DFT results

formula, symmetry, theory, remark, result
rhombohedral BaCe(BO3)2, R-3, r2SCAN, -, total magnetic moment 0.00 μB/formula unit
orthorhombic CaLaSi2, Pmmn, r2SCAN, the magnetic order is undecided, net moment 0.5 μB/formula unit
3R-NbSe2, R3m, vdW-DF-cx, -, net magnetic moment 0.00 μB per formula unit
Cs2AgHgCl6, P42/mnm, r²SCAN+rVV10, -, net magnetic moment 0.00 μB per formula unit
monoclinic Sc2HfTiIr4, Pm, r2SCAN, -, magnetic moment 0.00 μB/formula unit
orthorhombic CaGdIrPt, Amm2, PBE0, another spin order may be lower, magnetic moment per formula unit 7.0 μB
tetragonal Lu2Si2O7, P43212, r2SCAN, -, net moment m per formula unit 0.00 μB
monoclinic AmTiSiO5, Cc, r²SCAN+U, -, magnetic moment 0.00 μB/formula unit
Mg2Ni3P, R-3m, r2SCAN, -, net moment per formula unit 0.00 μB
orthorhombic BaIn2Se4, Pnma, r2SCAN, -, magnetic moment 0.00 μB per formula unit
triclinic Bi8MnIr7O32, P1, r²SCANh, the magnetic order is undecided, net moment m per formula unit 1.00 μB
orthorhombic HfTiCl4, Pmn21, r²SCAN+D4, -, magnetic moment per formula unit 0.00 μB
MgZnGaS3Cl, Pm, HSE06, -, total magnetic moment per formula unit 0.00 μB
hexagonal TiN, P-6m2, PBE, -, net magnetic moment 0.49 μB/formula unit
orthorhombic Ba2CdAsP, Cmc21, r²SCAN+rVV10, -, total magnetic moment per formula unit 0.00 μB
tetragonal CaNi4B4, P42/nmc, PBE, -, total spin moment 0.00 μB per formula unit